Simulation summary

Within r²SCAN, the V(Ta) (q = 0) defect in CoSiTa4 in I422, tetragonal (simulation box of 24 atoms) is found to have a mean outward shift of the defect site's first shell of neighbours of -0.008 Å and a largest shift of a host atom of 0.217 Å. ZrSnO4 in C2/c was studied in r²SCAN, where its strongest infrared line equals 395 cm-1, its strongest infrared line's intensity equals 880 km/mol, its total infrared intensity equals 5852 km/mol and its highest polar longitudinal frequency equals 728 cm-1. AsMg2P7 in P1, triclinic (biaxial ε_∥ = -2%, (001) plane) was studied in PET-MAD-S 1.6 (machine-learned potential) (remark: without LO-TO splitting), where its highest zone-center phonon equals 462 cm⁻¹. Within r2SCAN+rVV10, Ag2MnSbSe4 in Pmn21, orthorhombic (remark: metallic, and in good metals electrons carry most of the heat) is found to have a bulk over shear modulus of 7.13, a longitudinal sound speed of 3.10 km/s, a transverse sound speed of 1.07 km/s, a mean sound speed of 1.21 km/s, a Debye temperature of 120 K and a minimum lattice thermal conductivity of 0.32 W/(m K). Within r²SCAN, ClN2Sr2 in C2/c, monoclinic is found to have an elastic Debye temperature of 319.0 K. cubic SiGe(110) deposited on tetragonal ScVO4(101) was studied in r2SCAN+rVV10, where its work of separation equals 1.06 J/m², its shortest distance across equals 1.70 Å and its interface dipole equals 1.50 eV. CdH2O7P2 in C2/c, monoclinic was studied in r²SCAN, where its elastic constant (C46) equals 7.4 GPa. CoNi2PtW2 in P4mm, tetragonal was studied in r²SCAN, where its volume equals 13.2 Å³ per atom. Within r²SCAN, AsCaPd in I41md, tetragonal is found to have a daylight through a 10 nm film of 40 %, a width of hyperbolic range of 0.14 eV and a mean interband ε2 from 800 to 2500 nm of 15. Within r2SCAN+rVV10 shifted to the HSE06 gap, MnTe3Zr in P21/m, monoclinic is found to have a computed onset above band gap of 0.09 eV, an onset of direct absorption at 10 per μm of 1.26 eV, a direct absorption at 589 nm of 34 per μm and an efficiency of an ideal solar cell 0.5 μm thick by direct absorption of 11.9 %. Within r2SCAN+rVV10, Br5Cs2ITi in I4mm, tetragonal is found to have an energy above hull of 6 meV/atom, a cohesive energy of 3.39 eV/atom, a density of 4.45 g/cm³ and a formation energy with spin-orbit coupling of -1.683 eV/atom. Within r2SCAN+U+rVV10, CoF8Sb2 in C2/m, monoclinic is found to have a hole mass (at 2° from the normal to the ab plane) of 2.8 m_e, a hole mass (along b) of 12 m_e and a hole mass (at 2° from a) of 15 m_e.